Calculated properties

According to r2SCAN+rVV10, BNH (space group Cmcm, #63) has a total magnetic moment of 0.00 μB per formula unit. At the r²SCAN level, LaB$_2$C$_2$ (space group P4/mbm, #127) shows a total magnetic moment of 0.00 μB per formula unit. At the PBEsol+SOC level, intermetallic HfTiMoCo (space group P4mm, #99) (remark: doubtful) shows a total magnetic moment of 0.30 μB per formula unit. According to PBE, the barium lead ruthenium oxide Ba$_2$PbRuO$_6$ (space group C2/m, #12) (remark: another spin order may be lower) has a total magnetic moment of 1.74 μB per formula unit. According to r2SCAN+rVV10, wurtzite indium arsenide has a total magnetic moment of 0.00 μB per formula unit. At the LAK level, BiAsFeAlO$_6$ (space group R3, #146) (remark: another spin order may be lower) shows a total magnetic moment of 5.0 μB per formula unit. According to r²SCAN, intermetallic TiTaNi$_4$ (space group P4/mmm, #123) has a total magnetic moment of 0.00 μB per formula unit. According to r²SCAN, MoLiSiAs (space group P4/nmm, #129) has a total magnetic moment of 0.00 μB per formula unit.